{"formula": "MgZn3Te4", "sg": "I-42m", "xc": "r2SCAN", "first-step magnesium uptake by weight of starting material [%]": 10.0}